Calculated properties

Mn$_2$PdPt (space group Pmmm, No. 47) / revPBE (remark: not the ground state) / total magnetization per formula unit 8.82 μB